{"compound": "melt-quenched amorphous zirconium aluminum silicon hafnium oxide (Al/(Zr+Al+Si+Hf) = 0.22, Si/(Zr+Al+Si+Hf) = 0.08, Hf/(Zr+Al+Si+Hf) = 0.07)", "method": "r2SCAN+rVV10", "remark": "a learned potential made the glass; this method failed its lab check; its conductivities tend to be low", "κAF at room temperature [W/(m K)]": 0.996, "thermal diffusivity κ/(ρc) at room temperature [mm²/s]": 0.404}
{"compound": "HfIn₂F₆", "space_group": "P3̄m1, no. 164", "method": "r2SCAN and r2SCAN+rVV10", "remark": "has imaginary modes", "static dielectric constant": 10.0}